compound, space group, theory, plasma frequency [eV], rms Fermi velocity [×10⁵ m/s], resistivity times mean free path [×10⁻¹⁶ Ω m²], lowest plasma frequency [eV], highest plasma frequency [eV], resistivity times mean free path along best axis [×10⁻¹⁶ Ω m²]
V₁₂AlSn₂Sb, "Pmmm, orthorhombic", r2SCAN meta-GGA, 1.85, 1.37, 21.1, 1.77, 1.93, 20.0
Nb₃Ru₄Al, "P4/mmm, tetragonal", r2SCAN meta-GGA, 4.13, 4.50, 15.1, 2.26, 4.80, 11.3
Ba₂Zn₃Ga₄Ge, "P-4m2, tetragonal", r2SCAN meta-GGA, 4.11, 6.32, 20.0, 2.35, 4.75, 15.2
Sr₂PdIn₈, "P4/mmm, tetragonal", r2SCAN meta-GGA, 4.96, 7.66, 16.7, 4.07, 5.34, 15.0